Calculated properties

Formula; Space group; Functional; Unit-cell volume [Å³]; Number of formula units Z; Volume per atom [Å³]
WCo2Cu; I4/mmm, No. 139; MACE-MPA-0 (machine-learned potential); 96.08; 2; 12.01